Within DFT-r2SCAN, triclinic BaHfK3Nb6O21Rb3 (P1) is found to have a r2SCAN electronic dielectric constant of 4.83. Within DFT-r2SCAN, rhombohedral ordered Mg0.5Cd0.5O (R-3m) is found to have a r2SCAN electronic dielectric constant of 4.18. Within DFT-r2SCAN, cubic ordered CdSe0.875S0.125 (F-43m) is found to have a r2SCAN electronic dielectric constant of 6.43. Within DFT-r2SCAN, Cu2BeSiTe4 (I-42m) is found to have a r2SCAN electronic dielectric constant of 10.77. calcium metagermanate perovskite (Pnma) was studied in DFT-r2SCAN, where its r2SCAN electronic dielectric constant equals 4.08. triclinic S5SbSe (P1) was studied in DFT-r2SCAN, where its r2SCAN electronic dielectric constant equals 5.77. cation-ordered wurtzite N4WZn3 was studied in DFT-r2SCAN, where its r2SCAN electronic dielectric constant equals 6.33. monoclinic KLaSe4Si (P21) was studied in DFT-r2SCAN, where its r2SCAN electronic dielectric constant equals 4.88. Within DFT-r2SCAN, quaternary Heusler AlCoFeTi is found to have a r2SCAN electronic dielectric constant of 35.55. As measured, SnO2 (rutile, P42/mnm) has an electronic permittivity of 3.9. Within DFT-r2SCAN, anatase-type stannic oxide is found to have a r2SCAN electronic dielectric constant of 3.77. Within DFT-r2SCAN, monoclinic CuHgLi3S8SiSnZn (P2) is found to have a r2SCAN electronic dielectric constant of 5.55. cubic ordered GaSb0.25As0.75 (P-43m) was studied in DFT-r2SCAN, where its r2SCAN electronic dielectric constant equals 13.00. tetragonal CaMgSn2Te4 (P4mm) was studied in DFT-r2SCAN, where its r2SCAN electronic dielectric constant equals 23.81. Within DFT-r2SCAN, Mo2TeSe3 (P3m1) is found to have a r2SCAN electronic dielectric constant of 14.20. Within DFT-r2SCAN, Cs2HgSiTe4 (C2) is found to have a r2SCAN electronic dielectric constant of 5.68. tetragonal Ba3Lu2O5Te (P4/mmm) was studied in DFT-r2SCAN, where its r2SCAN electronic dielectric constant equals 4.68.